According to r²SCAN, Cu2PrSi2 (I4/mmm) has a NN Cu–Si separation of 2.41 Å and a NN Pr–Si separation of 3.14 Å. According to r²SCAN+rVV10, SnLa3As (Pnma) has a NN La–As separation of 2.93 Å and a NN La–Sn separation of 3.38 Å.